Calculated properties

K3Cr4F12 in R-3m / r²SCAN+U+rVV10 / net magnetic moment 15.00 μB/formula unit
SrCa2SnS4 in P2/m / DFT-PBEsol / net magnetic moment 0.00 μB/formula unit